1. PtCuZn (P3m1): r2SCAN permittivity at 633 nm (ε1) -7.3, permittivity at 633 nm (ε2) 18
2. tetragonal MgRhAs (P4/nmm, no. 129): r2SCAN permittivity at 633 nm (ε1) 1.9, permittivity at 633 nm (ε2) 6.5
3. Ca2PdGe2 (C2/m): r2SCAN permittivity at 633 nm (ε1) 7.1, permittivity at 633 nm (ε2) 11
4. SrMg5In6 (Cmmm): r2SCAN permittivity at 633 nm (ε1) -23, permittivity at 633 nm (ε2) 16
5. orthorhombic Ca2IrCuGa (Imm2, no. 44): r2SCAN permittivity at 633 nm (ε1) 0.80, permittivity at 633 nm (ε2) 11
6. monoclinic Ag3Ga4 (C2/m, no. 12): r2SCAN permittivity at 633 nm (ε1) -21, permittivity at 633 nm (ε2) 30
7. tetragonal La2ScPd9 (P4/mmm, no. 123): r2SCAN permittivity at 633 nm (ε1) 18, permittivity at 633 nm (ε2) 21
8. monoclinic Sc4GePSe2 (P2/m, no. 10): r2SCAN permittivity at 633 nm (ε1) 6.3, permittivity at 633 nm (ε2) 12
9. tetragonal SrScPd2Al (I-4m2, no. 119): r2SCAN permittivity at 633 nm (ε1) -4.9, permittivity at 633 nm (ε2) 15
10. cubic Ag3In8Ga (Pm-3m, no. 221): r2SCAN permittivity at 633 nm (ε1) -31, permittivity at 633 nm (ε2) 20
11. orthorhombic La2Rh4Zn3 (Cmce, no. 64): r2SCAN permittivity at 633 nm (ε1) 1.1, permittivity at 633 nm (ε2) 23
12. tetragonal ZrPd5Ga2 (I4/mmm, no. 139): r2SCAN permittivity at 633 nm (ε1) 14, permittivity at 633 nm (ε2) 24